Simulation summary

orthorhombic Ru2InP [Pmmn] by DFT (r2SCAN) → rigidity modulus 73 GPa, elastic modulus 192 GPa
rhombohedral Fe-I boracite (Fe3B7O13I) by r²SCAN+U → rigidity modulus 89.0 GPa, elastic modulus 223 GPa, lateral contraction ratio ν 0.25, mass per unit volume 4.16 g/cm^3, modulus of hydrostatic compression 150 GPa, elastic anisotropy index Aᵁ 0.07
Zr5BSb3 [P63/mcm] by DFT (r2SCAN) → rigidity modulus 80.9 GPa, elastic modulus 200 GPa, lateral contraction ratio ν 0.23, mass per unit volume 7.64 g/cm^3, modulus of hydrostatic compression 125 GPa, elastic anisotropy index Aᵁ 0.03
hexagonal V4CP2 [P-62m] by DFT (r2SCAN) → rigidity modulus 131 GPa, elastic modulus 329 GPa, lateral contraction ratio ν 0.25, mass per unit volume 5.63 g/cm^3, modulus of hydrostatic compression 221 GPa, elastic anisotropy index Aᵁ 0.20
tetragonal Y3As2Te [I4/mmm] by DFT (r2SCAN) → rigidity modulus 50 GPa, elastic modulus 123 GPa
tetragonal V8Co [I4/mmm] by DFT (r2SCAN) → rigidity modulus 51 GPa, elastic modulus 140 GPa
RhTe6Br3 [R-3c] by r²SCAN+rVV10 → rigidity modulus 9.5 GPa, elastic modulus 25.1 GPa, lateral contraction ratio ν 0.32, mass per unit volume 5.96 g/cm^3, modulus of hydrostatic compression 22.8 GPa, elastic anisotropy index Aᵁ 4.1
tetragonal DyCu2Ge2 [I4/mmm] by DFT (r2SCAN) → rigidity modulus 61.9 GPa, elastic modulus 157 GPa, lateral contraction ratio ν 0.27, mass per unit volume 8.72 g/cm^3, modulus of hydrostatic compression 113 GPa, elastic anisotropy index Aᵁ 0.09